Simulation summary

Th4Fe4AlSi3 (P4mm, #99) by r²SCAN → net magnetization 0.0 μ_B/atom
NiTaO4 (I41md, #109) by r²SCAN+U → net magnetization 0.2 μ_B/atom
CsZn2MnI8 (R-3, #148) by r²SCAN+U+rVV10 → net magnetization 0.3 μ_B/atom
TaCo (Pm-3m, #221) by MS-PBEl (remark: not the ground state) → net magnetization 0.9 μ_B/atom
HfFeCoB2 (I-4m2, #119) by r²SCAN → net magnetization 0.6 μ_B/atom
orthorhombic CaVO3 by r²SCAN+U → net magnetization 0.0 μ_B/atom
La5Zn2Si (I4/mcm) by r²SCAN → net magnetization 0.0 μ_B/atom
MgMn3Se2Te2 (P3m1, #156) by PBEsol → net magnetization 1.9 μ_B/atom